According to PET-OMat-S (machine-learned potential), RuCoNi (space group P3m1) has a cell volume (3 atoms) of 36.08 Å³.
According to r2SCAN+D3(BJ)-ATM, K$_{2}$AlTlTe$_{4}$ (space group I$\bar{4}$2m, No. 121) has a cell volume (Z = 2) of 535.0 Å³ and a volume per atom of 33.44 Å³.
According to r2SCAN, Mg$_{2}$Ir$_{3}$Sb (space group P$\bar{3}$m1, No. 164) has a cell volume (6 atoms) of 92.22 Å³.
According to r2SCAN, Hf$_{2}$VC (space group P6$_{3}$/mmc, No. 194) has a cell volume of 128.6 Å³ and a number of formula units Z of 2.
At the r2SCAN+rVV10 level, Cu3TeS (space group P21/m) shows a cell volume of 181.0 Å³ and a number of formula units Z of 2.
At the r2SCAN+SOC level, InGa3Sb4 (space group Pm) shows a cell volume of 243.2 Å³ and a number of formula units Z of 1.
According to PBEsol, HfPd2Au (space group Fmmm) has a cell volume of 258.4 Å³ and a number of formula units Z of 4.
At the r2SCAN level, LiInS$_{2}$ (space group R$\bar{3}$m, No. 166) shows a cell volume (hexagonal axes, Z = 3) of 224.4 Å³.
At the r2SCAN level, Cr$_{3}$MnGa$_{2}$ (space group P4/mmm, No. 123) shows a cell volume of 83.88 Å³ and a number of formula units Z of 1.
At the HSEsol level, HfAs (space group R3m, No. 160) shows a cell volume (hexagonal axes) of 231.2 Å³ and a number of atoms in the cell of 12.
According to r2SCAN+U, Mn$_{2}$FeVO$_{6}$ (space group R3, No. 146) has a cell volume (hexagonal axes, 30 atoms) of 315.3 Å³.
According to r2SCAN+rVV10, Ge3Bi2Te6 (space group R3m) has a cell volume (hexagonal axes) of 1008 Å³ and a number of formula units Z of 3.
According to PET-OMat-S (machine-learned potential), Cr2As (space group P4/nmm) has a cell volume (6 atoms) of 80.10 Å³.
At the MS2 level, HgTe (space group F$\bar{4}$3m, No. 216) shows a cell volume (Z = 4) of 274.8 Å³.
According to SCAN, SnSi$_{2}$ (space group P3m1, No. 156) has a cell volume of 293.9 Å³ and a number of formula units Z of 4.
According to PET-MAD-S 1.6 (machine-learned potential), Ag$_{4}$Al$_{3}$ (space group Immm, No. 71) has a cell volume of 230.2 Å³, a number of atoms in the cell of 14 and a volume per atom of 16.44 Å³.
At the MACE-MPA-0+D3(BJ) (machine-learned potential) level, Hf3Ge3N4O6 (space group Amm2) shows a cell volume (Z = 2) of 402.1 Å³ and a volume per atom of 12.57 Å³.
At the PBEsol level, tetragonal BaO$_{2}$ (space group I4/mmm, No. 139) shows a cell volume of 97.70 Å³ and a number of formula units Z of 2.
According to r2SCAN+rVV10, Al$_{2}$Te$_{2}$S (space group P6$_{1}$, No. 169) has a cell volume of 870.0 Å³, a number of atoms in the cell of 30 and a volume per atom of 29.00 Å³.
According to PET-MAD-S 1.6 (machine-learned potential), Ca$_{3}$Au$_{9}$Sn$_{2}$ (space group C2/m, No. 12) (remark: doubtful: it relaxed to a cell whose proportions differ from the given one's by over 8%) has a cell volume of 612.2 Å³, a number of formula units Z of 2 and a volume per atom of 21.87 Å³.
According to r2SCAN, CaLa$_{3}$Cu$_{4}$ (space group P4/mmm, No. 123) has a cell volume (8 atoms) of 189.8 Å³.
At the PBE level, CaCO3 (space group Pnma) shows a cell volume of 258.1 Å³ and a number of formula units Z of 4.
According to LDA, RbNbI4Cl2 (space group P-1) has a cell volume of 254.4 Å³ and a number of atoms in the cell of 8.
At the MACE-MPA-0 (machine-learned potential) level, Sc$_{2}$Co$_{3}$Si (space group P6$_{3}$/mmc, No. 194) shows a cell volume of 162.4 Å³, a number of atoms in the cell of 12 and a volume per atom of 13.53 Å³.